tetragonal Cr1 Pt2 Ta1 (#123) was studied in r2SCAN, where its asymmetry parameter η of the Ta EFG tensor equals 0.00, its electric field gradient Vzz at Cr equals 1.20 ×10²¹ V/m² and its asymmetry parameter η of the Cr EFG tensor equals 0.00.